Simulation summary

According to r2SCAN + SOC, Ti2RhPd9 [P4/mmm] has a magnetocrystalline anisotropy energy per unit volume of 1.56 MJ/m³ and a MCA energy of 1.7 meV per magnetic atom.
According to r2SCAN + SOC, L10 VIr has a magnetocrystalline anisotropy energy per unit volume of 2.05 MJ/m³ and a MCA energy of 0.35 meV per magnetic atom.
According to r2SCAN + SOC, MnPt12Sn3 [P4/mmm] has a magnetocrystalline anisotropy energy per unit volume of 0.49 MJ/m³, a MCA energy of 0.78 meV per magnetic atom, an anisotropy field of 5.2 T, a hardness parameter κ of 3.34, an upper bound on (BH)_max of 11 kJ/m³ and a spin magnetization of 0.23 T.
According to r2SCAN + SOC, ScFe4Sn6 [I-42m] has a magnetocrystalline anisotropy energy per unit volume of -0.73 MJ/m³, a MCA energy of -0.25 meV per magnetic atom and a spin magnetization of 0.48 T.